formula & space group & theory & remark & magnetic moment [μB/formula unit] \\
\hline
CuAu-ordered GaAlN$_{2}$ & - & DFT-HSE06 & - & 0.00 \\
orthorhombic CaZn$_{2}$ & Imma, No. 74 & DFT-r2SCAN & - & 0.00 \\
alpha-SrAl$_{2}$O$_{4}$ & - & DFT-HSE06 & - & 0.00 \\
LaIrO3 & Pnma & DFT-r2SCAN & - & 0.00 \\
rhombohedral RbNaLu$_{2}$Se$_{4}$ & R$\bar{3}$m, No. 166 & r2SCAN+rVV10 & - & 0.00 \\
tetragonal SmMgSn & I4/mmm, No. 139 & DFT-r2SCAN & 4f moments left out & 0.00 \\
orthorhombic Gd$_{3}$Pd$_{2}$Ni$_{11}$B$_{2}$ & Cmmm, No. 65 & PBE+U & another spin order may be lower & 20.61 \\
RbGdMgSe3 & Cmcm & r2SCAN+rVV10 & - & 0.00 \\
tetragonal Y$_{2}$Si$_{3}$O$_{3}$N$_{4}$ & P$\bar{4}$2$_{1}$m, No. 113 & DFT-r2SCAN & - & 0.00 \\
cubic MnCo$_{2}$Ge & Fm$\bar{3}$m, No. 225 & DFT-r2SCAN & - & 5.05 \\
tetragonal Li$_{2}$PoO$_{4}$ & P4$_{1}$22, No. 91 & DFT-r2SCAN & - & 0.00 \\
monoclinic Y$_{4}$Th$_{3}$OsGe$_{2}$Si$_{10}$ & Pm, No. 6 & DFT-r2SCAN & - & 0.00 \\